Computed values

Q: What does DFT-HSE06 give for AlAgS2 [Pmc2_1]?
A: The computed E_gap is 2.87 eV.
In the lab, AlAgS2 (chalcopyrite, I-42d) shows a band gap of 3.13 eV.